DFT results

According to VASP (HSE06, coarse mesh), In<sub>2</sub>AsP (strain: −2%) has a log10 of the direct eeh Auger coefficient of -30.33 cm⁶/s and an intervalley separation from Γ to the lowest X or L valley of 0.849 eV.